Calculated properties

Sr3(BO3)P (space group P63/mmc), F on O's site, in the growth that favours it most by r2SCAN with HSE06 band edges -> formation energy with Fermi level at valence band top (charge +1) -0.05 eV, formation energy with Fermi level at valence band top (charge -1) 4.79 eV